Calculated properties

* 2H-TaS2 in P63/mmc, No. 194, -1.2% uniaxial strain along [1-100]: HSE06+D3(BJ) calculated energy band gap 0.00 eV
* CuGe3As4 in Pmn21, No. 31: HSE06 calculated energy band gap 0.00 eV